Simulation summary

Ba2Sr6MnTi7O24 in Cmm2 was studied in r2SCAN+U, where its unit cell volume (80 atoms) equals 964.0 Å³.
Within r2SCAN+rVV10, MoAlSi in I4mm is found to have a conventional cell volume of 85.26 Å³ and a number of atoms in the cell of 6.
Within PET-OMat-S (machine-learned potential), Rh4CoPtAl6 in P4/mmm is found to have a unit cell volume of 161.1 Å³ and a number of formula units Z of 1.
Within r2SCAN, AgAsTeO<sub>6</sub> in P-31c is found to have a unit-cell volume (Z = 2) of 231.7 Å³.
Within r2SCAN, Pt2AuSn4 in R-3m is found to have a conventional cell volume (hexagonal axes) of 463.3 Å³ and a number of formula units Z of 3.
SnPb₅SeTeS₄ in Pm was studied in PBEsol, where its cell volume V equals 327.8 Å³ and its number of formula units Z equals 1.
IrSbTe in P2<sub>1</sub>3 was studied in r2SCAN, where its conventional cell volume equals 268.0 Å³ and its number of formula units Z equals 4.
SbAsSe<sub>4</sub> in P2<sub>1</sub>/c was studied in r2SCAN+rVV10, where its cell volume V (24 atoms) equals 645.1 Å³.
InBPAs in R3m was studied in r2SCAN+D3(BJ), where its unit cell volume (hexagonal axes, 12 atoms) equals 217.0 Å³ and its volume per atom equals 18.08 Å³.
Within MACE-MPA-0 (machine-learned potential), TiNbC in R3m is found to have a cell volume (hexagonal axes) of 123.5 Å³ and a number of formula units Z of 3.
Within SOGGA11, LiICl<sub>2</sub> in P6<sub>3</sub>/mmc is found to have a volume of the unit cell of 256.5 Å³ and a number of atoms in the cell of 8.
ordered In<sub>0.5</sub>Ga<sub>0.5</sub>Te in R3m was studied in PBE+D3(BJ), where its unit cell volume (hexagonal axes, 12 atoms) equals 387.4 Å³ and its volume per atom equals 32.28 Å³.